Calculated properties

ZnLiNaTe2 (P3m1) | r2SCAN+rVV10 | unit cell volume (5 atoms) 128.5 Å³
NaRbS (P4/nmm) | MACE-MPA-0 (machine-learned potential) | unit-cell volume 171.0 Å³ | number of atoms in the cell 6 | volume per atom 28.50 Å³
Hf3LaCaLiO9 (P3m1) | PET-MAD-S 1.6 (machine-learned potential) | volume of the conventional unit cell (15 atoms) 207.5 Å³
ZrSnSe4 (P-4m2) | PBE | unit-cell volume 155.0 Å³ | number of formula units Z 1
Cu3KAs2 (R-3m) | HSE06+D3 | cell volume V (hexagonal axes, Z = 3) 332.8 Å³
ordered InP0.5As0.5 (P3m1) | PBE+D4 | unit-cell volume 323.9 Å³ | number of atoms in the cell 12 | volume per atom 26.99 Å³
In2Ir (Fm-3m) | r²SCAN | unit cell volume 256.3 Å³ | number of atoms in the cell 12
Ta (Fm-3m) | PBE | cell volume V (4 atoms) 75.32 Å³
SrThOs4B4 (F222) | r²SCAN | unit cell volume 609.6 Å³ | number of atoms in the cell 40 | volume per atom 15.24 Å³
Ag2BeGeO4 (I-4) | r2SCAN0 | volume of the conventional unit cell (Z = 2) 186.1 Å³ | volume per atom 11.63 Å³
Yb2O2S (P-3m1) | PBEsol | unit cell volume (Z = 1) 75.17 Å³
Mn (Pm-3n) | MEAM (force field) | volume of the conventional unit cell (8 atoms) 101.0 Å³